Simulation summary

At the r2SCAN+U level, Sr2MnMoO6 (space group P21/c) shows an E above hull of 0.0 meV per atom and a ρ_calc of 5.46 g cm⁻³. Measurements on Sr2MnMoO6 ((NH4)3FeF6 type, Fm-3m) find a density of 5.516 g/cm³ (X-ray density).
According to DFT (r2SCAN), the Ru(3d) photoemission peak of Sn₂Ru (space group I4/mcm, no. 140) (reference: ruthenium, in space group 194) has a core-level binding energy referenced to the Fermi level of 278.92 eV, a BE shift of -1.08 eV, an initial-state contribution to the core-level shift of -1.14 eV and a BE shift due to core-hole screening of 0.06 eV.
At the r2SCAN with HSE06 band edges level, a Cu monovacancy in Cd₂Cu₂Ba₂S₅ (space group C2/m, no. 12) (remark: further charges may be stable) shows an unpaired electron number in the q = 0 state of 1 and an unpaired electron number in the q = -1 state of 0.00.
At the r2SCAN + spin-orbit coupling level, AlRhTiMg (space group F4̄3m, no. 216) (remark: The undoped crystal's own electrons and holes change the coefficient by 10 μV/K or more up to 10¹⁸ per cm³ at 600 K and up to 10¹⁹ at 900 K, and the second set's often at heavier doping and lower temperature too. Those values hang on the gap, and on giving electrons and holes the same relaxation time. HSE06 gives these bands a gap of 1.11 eV) shows a thermopower of the undoped material at 600 K assuming DOS-proportional scattering of -458 uV/K and a thermopower of the undoped material at 900 K assuming DOS-proportional scattering of -272 uV/K.
According to r2SCAN+U, WAlO₄ (space group C2/m, no. 12) has an rms vibrational amplitude of aluminum along a single axis at T = 298 K of 0.056 angstrom, an rms vibrational amplitude of tungsten along a single axis at T = 298 K of 0.045 angstrom and an rms vibrational amplitude of oxygen along a single axis at T = 298 K of 0.063 angstrom.
According to DFT (r2SCAN), In₃Pt₂Mg₄ (space group C2/m, no. 12) has a Pt 5d orbital occupancy per atom of 9.2, an EF-referenced center of mass of the occupied Pt 5d partial DOS of -3.64 eV, an In 5s orbital occupancy per atom of 1.4, an EF-referenced center of mass of the occupied In 5s partial DOS of -5.97 eV, an In 5p orbital occupancy per atom of 2.8 and an EF-referenced center of mass of the occupied In 5p partial DOS of -3.13 eV.
According to DFT (r2SCAN), InRh₄La (space group F4̄3m, no. 216) has a Rh–Rh nearest-neighbor distance of 2.64 angstrom, a shortest Rh–In bond length of 3.12 angstrom and a shortest La–Rh bond length of 3.13 angstrom.
According to r2SCAN+rVV10, GaMg₂AgSe₄ (space group I4̄2m, no. 121) has a max. phonon frequency of 324 cm-1, a highest zone-center longitudinal optical phonon frequency of 324 cm-1, a mean phonon frequency of 167 cm-1, a Debye characteristic temperature from the first moment of the phonon spectrum of 321 K, a largest phonon band gap of 43 cm-1 and an energy of zero-point lattice vibrations of 31.1 meV per atom.
According to r2SCAN+rVV10, Ni₂SrBa₃ (space group C2/m, no. 12) has an elastic constant C44 of 7.2 GPa, an elastic constant C55 of 9.1 GPa, an elastic constant C66 of 4.9 GPa, an elastic constant C15 of 3.0 GPa, an elastic constant C25 of 0.0 GPa and an elastic constant C35 of 4.1 GPa.
According to r2SCAN+rVV10, CsPO2S (space group P-1) (at 300 K) has a lattice thermal conductivity of 0.45 W/mK, a κ_lat without phonon-isotope scattering of 0.45 W/mK, a phonon thermal conductivity for a grain size of 100 nm of 0.41 W/mK, a lattice thermal diffusivity αL of 0.33 mm²/s and a constant-volume heat capacity of 1.37 MJ/(m³ K).
According to DFT (r2SCAN), Mg4RhPd2Au (space group R-3m) has a minimum optical phonon frequency ω_min at the Γ point (imaginary modes negative) of 79.00 cm-1.
According to DFT (r2SCAN), Fe2SiS4 (space group Pnma) has a ρ_calc of 3.49 g cm⁻³, an E_compound − E_competing phases of 37 meV per atom and a crystal binding energy relative to isolated atoms of 4.29 eV atom⁻¹.
At the DFT (r2SCAN) level, RhSrC₂ (space group Amm2, no. 38) shows a Rh 4d orbital occupancy per atom of 8.2, an EF-referenced center of mass of the occupied Rh 4d partial DOS of -2.70 eV, a C 2p orbital occupancy per atom of 3.3 and an EF-referenced center of mass of the occupied C 2p partial DOS of -4.78 eV.
According to r2SCAN+U, V₃O₄ (space group I4₁/amd, no. 141) has a formation enthalpy of -2.41 eV atom⁻¹.
According to r2SCAN + spin-orbit coupling, AuBa₂N (space group R3̄m, no. 166) has a valence-band spin splitting of 0.00 meV, a valence-band spin-splitting coefficient α of 0.00 eV Å, a conduction band spin-splitting energy of 0.00 meV and a SOC-induced spin-splitting parameter α (conduction band) of 0.00 eV Å.
According to DFT (r2SCAN), N and O on each other's sites in Cu(NO3)2 (space group Pmn21) (charge: 0) (remark: ends as another defect, in which an exchanged atom lies far from the site that it was given) has a defect formation energy E_form of a closely spaced antisite pair of 4.23 eV.
At the r2SCAN+rVV10 level, AgNaCl₄ (space group P2₁/c, no. 14) shows an average electron effective mass of 1.50 m0.
According to r2SCAN + spin-orbit coupling, CdHg₂S₃ (space group Cc, no. 9) (remark: The undoped crystal's own electrons and holes change the coefficient by 10 μV/K or more up to 10¹⁹ per cm³ at 600 K and up to 10¹⁹ at 900 K, and the second set's often at heavier doping and lower temperature too. Those values, of which some even have their sign reversed, hang on the gap, and on giving electrons and holes the same relaxation time. r2SCAN usually makes a gap too narrow. HSE06 gives these bands a gap of 0.94 eV) has a σ/τ (undoped, 300 K) of 0.0025 ×10¹⁸ per Ω m s, a σ/τ (undoped, 600 K) of 0.17 ×10¹⁸ per Ω m s and a σ/τ (undoped, 900 K) of 0.80 ×10¹⁸ per Ω m s.
According to DFT (r2SCAN), CsBa2NpO5 (space group Immm) has a calculated minimum vertical gap between the valence and conduction bands of 1.10 eV and a calculated energy gap including spin-orbit interaction of 0.84 eV.
At the DFT (r2SCAN) level, Sr₃LiAs₂H (space group Pnma, no. 62) shows a root mean square displacement (RMSD) of As along the crystallographic a axis at 298 K of 0.092 angstrom, an rms vibrational amplitude of As in the b direction at 298 K of 0.091 angstrom, a root mean square atomic displacement (As, ∥ c, 298 K) of 0.103 angstrom, a root mean square displacement (RMSD) of H along the crystallographic a axis at 298 K of 0.163 angstrom, an rms vibrational amplitude of H in the b direction at 298 K of 0.154 angstrom and a root mean square atomic displacement (H, ∥ c, 298 K) of 0.159 angstrom.
According to r2SCAN+rVV10, from the optical spectrum, CrSi2-type tantalum digermanide has a free-carrier plasma energy of 3.85 eV.
At the the Bethe-Salpeter equation for an X-ray absorption spectrum (on r2SCAN's bands) level, orthorhombic lanthanum indium oxide (remark: at one of O's 2 sites) shows an O K-edge XANES first-peak cross section (BSE) of 1.94 Mb.
At the DFT (r2SCAN) level, Sn₄Sr₅ (space group C2/m, no. 12) shows an elastic constant C44 of 29.1 GPa, an elastic constant C55 of 24.7 GPa, an elastic constant C66 of 25.0 GPa, an elastic constant C15 of -4.6 GPa, an elastic constant C25 of 2.1 GPa and an elastic constant C35 of -11.0 GPa.
According to HSE06 + spin-orbit coupling, holes in the valence band of Ca₂SiS₄ (calcium thiosilicate) (space group Pnma, no. 62) has a Seebeck coefficient (1e+18 cm⁻³ doping, 900 K) of 734 uV/K, a Seebeck coefficient (1e+19 cm⁻³ doping, 900 K) of 536 uV/K, a Seebeck coefficient (1e+20 cm⁻³ doping, 900 K) of 339 uV/K and a Seebeck coefficient (1e+21 cm⁻³ doping, 900 K) of 155 uV/K.
According to r2SCAN + spin-orbit coupling, electrons as charge carriers in Sn₂IF₃ (space group Cmcm, no. 63) has a highest power factor normalised by the relaxation time at 300 K of 17 ×10¹⁰ W/(m K² s), a highest power factor normalised by the relaxation time at 600 K of 47 ×10¹⁰ W/(m K² s) and a highest power factor normalised by the relaxation time at 900 K of 71 ×10¹⁰ W/(m K² s).
According to r2SCAN+U shifted to the HSE06 gap, CoZn₂Cs₃F₉ (space group R3̄m, no. 166) has a RI (long-wavelength limit) of 1.56, an optical permittivity ε_opt of 2.42, a n at 589 nm of 1.57, a long-wavelength birefringence of 0.006, a birefringence at 589 nm of 0.006 and a reciprocal dispersive power of 76.
At the HSE06 + spin-orbit coupling level, electrons as charge carriers in Ag₂GeS₃ (space group Imm2, no. 44) shows a Seebeck coefficient (1e+18 cm⁻³ doping, 600 K) of -395 uV/K, a Seebeck coefficient (1e+19 cm⁻³ doping, 600 K) of -211 uV/K and a Seebeck coefficient (1e+20 cm⁻³ doping, 600 K) of -110 uV/K.
According to DFT (r2SCAN), Mo₈Ti₃Sc₉Ge₄Si₁₂ (space group Pm, no. 6) has a modulus of rigidity of 101 GPa and a modulus of elasticity in tension of 249 GPa.
According to HSE06 + spin-orbit coupling, holes in the valence band of PbSe₂ (lead diselenide) (space group Pa3̄, no. 205) has a highest power factor normalised by the relaxation time at 300 K of 3.1 ×10¹⁰ W/(m K² s), a highest power factor normalised by the relaxation time at 600 K of 10 ×10¹⁰ W/(m K² s) and a highest power factor normalised by the relaxation time at 900 K of 21 ×10¹⁰ W/(m K² s).
At the DFT (PBEsol) level, MgCdSSe (space group R3m, no. 160) (+1.5% (0001) biaxial strain, out-of-plane dimension fixed) (remark: doubtful) shows a direction-averaged optical dielectric constant of 5.678 and a polarization-averaged long-wavelength refractive index of 2.383.
According to r2SCAN+rVV10, RbGeH (space group P21/m) has an E above hull of 4 meV per atom, a crystal binding energy relative to isolated atoms of 2.64 eV atom⁻¹ and a ρ_calc of 3.58 g cm⁻³.
According to DFT (PBEsol), AuPd₄Fe (space group Pmmm, no. 47) has a volume per atom of 14.6 Å^3/atom.